ordered TiGe₀.₇₅Si₀.₂₅ in P2₁/m, T/K = 300 by DFT (r2SCAN) (remark: metallic, and in good metals electrons carry most of the heat; the lattice part leaves out scattering by electrons, so may be too high) → electronic thermal conductivity by Wiedemann Franz at 300 K 24 W/(m K), lattice thermal conductivity (a) 13 W/(m K), lattice thermal conductivity (b) 16 W/(m K), lattice thermal conductivity (c) 12 W/(m K)
wurtzite GaSb in P6₃mc, Sb self-interstitial, at the allowed chemical potentials that minimize its formation energy by r2SCAN+rVV10 with HSE06 band edges → formation energy with Fermi level in mid gap 3.06 eV
Heusler TiFe₂Si by DFT (r2SCAN) → Frohlich binding (hole) 12 meV, Frohlich binding (electron) 23 meV
Zr5ZnAs3 in P63/mcm by DFT (r2SCAN) → plasma frequency 2.70 eV, rms Fermi velocity 3.68 ×10⁵ m/s, resistivity times mean free path 27.2 ×10⁻¹⁶ Ω m², lowest plasma frequency 2.62 eV, highest plasma frequency 2.86 eV, resistivity times mean free path along best axis 24.9 ×10⁻¹⁶ Ω m²
Au₃AgBa₆ in P2₁/m by DFT (r2SCAN) → resistivity times mean free path along worst axis 66.2 ×10⁻¹⁶ Ω m²
GdAlH6 in R-3m by r2SCAN shifted to the HSE06 gap → refractive index at long wavelengths 2.40, electronic permittivity 5.74, refractive index at 589 nm 2.54, birefringence at long wavelengths 0.005, birefringence at 589 nm 0.008, Abbe number 12
Ga₃Co₂Mg₃ in Pnma by DFT (r2SCAN) → mean Bader basin volume (Mg) 6.8 Å³, mean Bader basin volume (Co) 20.4 Å³, mean Bader basin volume (Ga) 23.9 Å³
L12 Pt₃Mn by DFT (r2SCAN) → lowest optical phonon at the zone centre (negative if imaginary) 118.8 cm⁻¹
LiEuBO3 in C2/m by DFT (r2SCAN) → electrons per atom (filled shells, O 2p) 4.9, band centre from the Fermi level (filled shells, O 2p) -6.91 eV
hexagonal InNi₃ by DFT (r2SCAN) → shear modulus 64.6 GPa, Young's modulus 172 GPa, Poisson ratio 0.33, density 9.52 g/cm³, hydrostatic bulk modulus 167 GPa, universal anisotropy index 0.20
1T-TiS2 in P-3m1 by r2SCAN+SOC → valence split off energy 0.11 eV, valence spin splitting 0.00 meV, valence spin splitting coefficient α 0.00 eV Å, conduction spin splitting 0.00 meV, conduction spin splitting coefficient α 0.00 eV Å
RuW₅Mo₆ in Immm by DFT (r2SCAN) → volume 15.7 Å³ per atom
Tl2GaVCl6 in P-1 by r2SCAN+U+rVV10 → net magnetic moment 0.00 μB per atom
Ga₂Pd₉V in P4/mmm by DFT (r2SCAN) → mean Bader basin volume (V) 9.9 Å³, mean Bader basin volume (Pd) 15.7 Å³, mean Bader basin volume (Ga) 12.1 Å³
MnGdRbSe₃ in Cmcm by DFT (r2SCAN) → mean spins with what they induce (Gd) 6.98 μB, mean spins with what they induce (Mn) 4.86 μB
RhLa₂Ge₃ in Pmm2 by DFT (r2SCAN) → states at the Fermi level 0.39 per eV per atom